Computed values

formula  symmetry  theory  result
Cd3 Hg3 Se8 Zn2  #35  DFT (PBEsol)  unit cell volume 857.9 Å³; number of formula units Z 2
Al1 In3 P2 Sb2  #42  DFT (PBEsol)  unit-cell volume 905.7 Å³; number of atoms in the cell 32; volume per atom 28.30 Å³